DFT results

crystal; symmetry; theory; result
ScGaZnO4; R3m, no. 160; SevenNet-0+D3(BJ) (machine-learned potential); cell volume V (hexagonal axes, Z = 3) 240.6 Å³
Ni2MnCl6; P-3m1, no. 164; r2SCAN+U+rVV10; "cell volume V (Z = 1) 187.7 Å³; volume per atom 20.85 Å³"
ordered Cd0.75Zn0.25O; Pm, no. 6; DFT-PBEsol; "unit cell volume (8 atoms) 119.2 Å³; volume per atom 14.89 Å³"
Zr3FeRu2; P4/mmm; DFT (r2SCAN); volume of the conventional unit cell (Z = 1) 101.8 Å³
YSc2Ge; I4/mcm, no. 140; DFT (r2SCAN); "cell volume 374.1 Å³; number of atoms in the cell 16; volume per atom 23.38 Å³"
Cs4BeP2; R-3m, no. 166; MACE-MPA-0 (machine-learned potential); cell volume (hexagonal axes, 21 atoms) 844.8 Å³
ordered LaIn0.75Ga0.25; R-3m, no. 166; DFT (r2SCAN); "cell volume V (hexagonal axes, 24 atoms) 718.2 Å³; volume per atom 29.92 Å³"
Li2O; Fm-3m; DFT-PBE; unit cell volume (12 atoms) 99.55 Å³
Cu2SiTe3; Cc, no. 9; r2SCAN+rVV10; "cell volume 614.4 Å³; number of atoms in the cell 24"
HgPb3Se4; P-43m; DFT-PBEsol; cell volume V (8 atoms) 291.0 Å³
In6Ga6As11P; Amm2; DFT-PBEsol; "unit cell volume 1266 Å³; number of atoms in the cell 48"
Hf3NbCN3; Immm; PET-MAD-S 1.6 (machine-learned potential); unit cell volume (16 atoms) 185.9 Å³